Computed values

| Formula | Space group | Theory | Remark | Result |
|---|---|---|---|---|
| intermetallic MgLaSn | I4/mmm | DFT-PBEsol | - | volume of the unit cell 335.1 Å³; number of formula units Z 4 |
| Li5SbO | F-43m | MACE-MPA-0 (machine-learned potential) | - | unit cell volume 480.3 Å³; number of atoms in the cell 28; volume per atom 17.15 Å³ |
| intermetallic MoAl2 | P4/mmm | DFT-PBE | - | unit cell volume (3 atoms) 57.82 Å³ |
| zirconium aluminum phosphide Zr6Al2P | P-62m | DFT-PBEsol | - | unit-cell volume 178.7 Å³; number of atoms in the cell 9 |
| ordered Hf0.5Zr1.5O | C2/m | SevenNet-0 (machine-learned potential) | doubtful: it relaxed to a cell whose proportions differ from the given one's by over 8% | unit cell volume 389.5 Å³; number of atoms in the cell 24 |
| PtCu5 | Cmmm | PET-OMAD-S (machine-learned potential) | - | unit cell volume 144.0 Å³; number of formula units Z 2 |
| barium yttrium aluminum selenide BaYAlSe4 | P21 | r²SCAN+rVV10 | - | unit-cell volume (14 atoms) 387.1 Å³ |
| intermetallic VFeCoGa | F-43m | DFT-PBEsol | - | unit cell volume 181.7 Å³; number of atoms in the cell 16 |
| jacobsite (Fe2MnO4) | - | r²SCAN+rVV10 | - | unit cell volume (56 atoms) 599.8 Å³ |
| Hg3CdSeSTe2 | Cm | DFT-r2SCAN | - | unit-cell volume 503.5 Å³; number of atoms in the cell 16; volume per atom 31.47 Å³ |
| TaZrC2 | I41/amd | DFT-r2SCAN | - | cell volume V (16 atoms) 191.6 Å³; volume per atom 11.97 Å³ |
| indium selenide InSe | I4/mmm | DFT (LDA) | - | unit-cell volume 187.7 Å³; number of formula units Z 4 |
| α-Zn3P2 | P42/nmc | DFT-HSE06 | - | conventional cell volume 746.8 Å³; number of atoms in the cell 40 |
| gold iridium bromide AuIrBr4 | C2/c | r²SCAN+rVV10 | - | conventional cell volume 747.6 Å³; number of atoms in the cell 24 |
| hafnium titanium bismuth antimonide Hf4Ti8Bi3Sb | Cm | PET-MAD-S 1.6 (machine-learned potential) | - | unit cell volume 648.9 Å³; number of atoms in the cell 32; volume per atom 20.28 Å³ |
| Sn6SiGe5 | Cm | MACE-MPA-0 (machine-learned potential) | - | unit cell volume 686.5 Å³; number of formula units Z 2 |
| Ce2SbON | Cmme | DFT-r2SCAN | - | cell volume V 402.2 Å³; number of atoms in the cell 20; volume per atom 20.11 Å³ |
| ZnWO4 | C2/c | rVV10 | - | unit-cell volume 297.5 Å³; number of formula units Z 4 |
| barium strontium zinc sulfide Ba2SrZnS4 | Cmmm | DFT-r2SCAN | - | unit cell volume 463.4 Å³; number of atoms in the cell 16 |
| LiVCl3 | Cmcm | DFT-PBE | - | volume of the conventional unit cell (Z = 4) 540.2 Å³; volume per atom 27.01 Å³ |
| CaSrSi4O10 | P1 | MACE-MPA-0 (machine-learned potential) | doubtful | unit cell volume 170.7 Å³; number of formula units Z 1 |
| CdBeGe2P4 | I-4 | PET-OMAD-S (machine-learned potential) | - | unit-cell volume (16 atoms) 313.4 Å³; volume per atom 19.59 Å³ |
| AlCaNO | Pmc21 | r²SCAN+D3(BJ)-ATM | - | unit-cell volume (8 atoms) 105.6 Å³ |
| zirconium sulfide ZrS3 | P21/m | PET-OMat-S+D3(BJ) (machine-learned potential) | - | conventional cell volume 161.2 Å³; number of atoms in the cell 8; volume per atom 20.15 Å³ |